First-principles data

Task: estimate the r2SCAN result for LiNb2O4 (Pnnm).
Answer: B 86.6 GPa

Task: estimate the r2SCAN+rVV10 result for Ba6P3O (Cmc21).
Answer: B 29.8 GPa